DFT results

HSE06 predicts that Mn2CoAl [P4mm] (remark: doubtful: it relaxed to a cell whose proportions differ from the given one's by over 8%) has a unit cell volume of 60.25 Å³, a number of formula units Z of 1 and a volume per atom of 15.06 Å³.
PET-OMat-S+D3(BJ) (machine-learned potential) predicts that Y2O2S [P63/mmc] has a unit cell volume of 162.8 Å³ and a number of formula units Z of 2.
r²SCAN gives orthorhombic GdPt [Pnma, #62] a unit cell volume (8 atoms) of 182.2 Å³.
r²SCAN gives tetragonal LiMgSb [P4/nmm, #129] a unit cell volume (Z = 2) of 129.2 Å³.
SevenNet-l3i5 (machine-learned potential) predicts that rocksalt NaF has a unit cell volume of 103.7 Å³ and a number of formula units Z of 4.
PBE gives cubic NbRuAgAl [F-43m, #216] a unit cell volume (16 atoms) of 256.2 Å³.
PBEsol predicts that tetragonal NaHSeO<sub>4</sub> [I-4, #82] has a unit cell volume (Z = 2) of 167.2 Å³ and a volume per atom of 11.95 Å³.
GFN1-xTB (tight binding) predicts that trigonal Nb<sub>3</sub>MoS<sub>5</sub>Se<sub>3</sub> [P3m1, #156] (remark: doubtful: it relaxed to a cell whose proportions differ from the given one's by over 8%) has a unit cell volume of 206.4 Å³ and a number of formula units Z of 1.
SevenNet-l3i5 (machine-learned potential) gives rhombohedral Lu<sub>6</sub>CoO<sub>12</sub> [R-3, #148] a unit cell volume (hexagonal axes, 57 atoms) of 716.6 Å³.
SG4 gives In4NPSbAs [I-4] a unit cell volume (16 atoms) of 396.2 Å³.
r2SCAN+D3(BJ) predicts that trigonal Pt<sub>2</sub>Se<sub>3</sub>Te [P3m1, #156] has a unit cell volume of 130.1 Å³ and a number of atoms in the cell of 6.
HSE06 predicts that VSiGe [P3212] has a unit cell volume (Z = 3) of 119.3 Å³.